Simulation summary

[DFT-r2SCAN] wurtzite GaP (P6₃mc): RMS displacement per Cartesian direction of P atoms at 0 K = 4.6 pm, RMS displacement per Cartesian direction of P atoms at 300 K = 7.8 pm, RMS displacement per Cartesian direction of Ga atoms at 0 K = 4.1 pm, RMS displacement per Cartesian direction of Ga atoms at 300 K = 8.2 pm